PBEsol run on rhombohedral GaIn4P3Sb2 (R3m, no. 160) finished: unit cell volume (hexagonal axes) = 835.2 Å³, number of atoms in the cell = 30
r2SCAN run on monoclinic B3Be2Ni (P21/m, no. 11) finished: conventional cell volume (Z = 2) = 89.28 Å³, volume per atom = 7.440 Å³